First-principles data

## K2Ru(NO)(NO2)2Cl3 (P21/m)
DFT-r2SCAN results
E$_{hull}$: 37 meV/atom
E$_{coh}$: 3.86 eV per atom
mass density: 2.55 g/cm^3

## monoclinic Tl$_2$Te$_3$ (C2/c), electron carriers
HSE06 + spin-orbit coupling results
max. power factor/τ (T = 300 K): 14 ×10¹⁰ W/(m K² s)
max. power factor/τ (T = 600 K): 39 ×10¹⁰ W/(m K² s)
max. power factor/τ (T = 900 K): 59 ×10¹⁰ W/(m K² s)

## rhombohedral Mn$_2$S$_3$ (R-3), (0001) surface plane, top layer 3 S, then 3 Mn and, on the other side, top layer Mn, then 3 S
DFT-r2SCAN results
mean surface energy γ: 0.55 J m⁻²
isotropic part of the mean tensile surface stress: 0.3 N/m

## rhombohedral Cs$_2$PdNp$_3$O$_{12}$ (R-3m)
r²SCAN+U results
E$_{hull}$: 0.0 meV/atom
mass density: 6.76 g/cm^3

## tetragonal TiMoCo$_6$ (P4/mmm), P4/mmm ordering, 33% unlike pairs
GAM results
density of states N(E) averaged over approximately E$_F$ ± 0.4 eV: 1.214 states/eV per atom

## Hf–Si–N–O glass (18.2 at.% Hf, 18.2 at.% Si, 18.2 at.% N and 45.5 at.% O), Cu at an interstitial site
DFT-HSE06 results
remark: this method failed its lab check in oxides; a learned potential made the glass; the carrier often lies away from the defect
SD of the (+3/+2) level above E$_V$ over sites: 0.33 eV
SD of the (+3/+1) level above E$_V$ over sites: 0.17 eV

## hexagonal Ca$_3$PtAl$_3$Si$_2$ (P-62m)
DFT-r2SCAN results
D(E$_F$) with spin-orbit interaction: 0.37 per eV per atom
cohesive energy E$_c$ including the spin-orbit interaction: 4.21 eV per atom

## rhombohedral Cs$_{10}$Si$_4$Te$_3$ (R3m)
r²SCAN+rVV10 results
V/N: 46 A^3/atom

## monoclinic Li$_4$(OH)$_3$Br (P2$_1$/m), positive charge carriers (holes)
r²SCAN + spin-orbit coupling results
remark: The holes are so heavy that they may hop rather than move in bands, which the calculation assumes
Seebeck coefficient at 300 K and a carrier concentration of 1e+18 cm⁻³: 709 μV/K
Seebeck coefficient at 300 K and a carrier concentration of 1e+19 cm⁻³: 511 μV/K
Seebeck coefficient at 300 K and a carrier concentration of 1e+20 cm⁻³: 318 μV/K
Seebeck coefficient at 300 K and a carrier concentration of 1e+21 cm⁻³: 151 μV/K

## diamond cubic Si (Fd-3m), interstitial Ru, in the growth that favours it most
r²SCAN with HSE06 band edges results
defect formation energy with E$_F$ halfway between the VBM and CBM: 3.31 eV

## trigonal CaZn$_2$As$_2$ (P-3m1)
evGW0 results
calculated bandgap energy: 1.6 eV

## LaHBrI (R3m), on the lattice of LaFBrI
r²SCAN+D3(BJ) results
remark: without LO-TO splitting
highest-frequency Γ mode without LO–TO splitting: 851 cm-1

## tetragonal Ru$_4$FeGa$_5$ (P4/mmm)
PBEsol+DMFT results
largest long-lived d-shell local moment in the paramagnetic state: 1.698 μ_B
maximum instantaneous local moment of a d shell: 2.247 μ_B
quasiparticle mass enhancement 1/Z: 2.266

## BeCdGeO2S2 (C2)
DFT-PBEsol results
incompressibility: 68 GPa

## AgCuSe2 (C2/m)
DFT-r2SCAN results
Re(ε) at 633 nm: -5.4
ε$_2$ at 633 nm: 11

## Na2SiTeO6 (R3)
DFT-r2SCAN results
net spin moment: 0.0 μB per atom